First-principles data

- Si3GeC4 in Cm, Cm order with 33% unlike pairs: GGA-PBEsol V/N 10.7 Å3/atom
- rhombohedral bismuth antimonide in R3m, #160: GGA-PBEsol V/N 32.2 Å3/atom
- K3PrTb2Se6 in C2/m: r²SCAN+rVV10 V/N 29.4 Å3/atom
- AgIn2AsSe2 in I-4m2: optB88-vdW V/N 29.6 Å3/atom
- cubic AlFe2Mn in F-43m, #216: LDA (remark: not the ground state; doubtful: the run may have ended in a false, metastable or unconverged electronic or spin state) V/N 10.7 Å3/atom
- orthorhombic AlAu2Sr in Pnma, #62: r²SCAN V/N 23.0 Å3/atom
- orthorhombic ScSCl in Pmmn, #59: HSE06+D3 V/N 23.7 Å3/atom
- Cu2ZnSi in R-3m: r²SCAN V/N 12.4 Å3/atom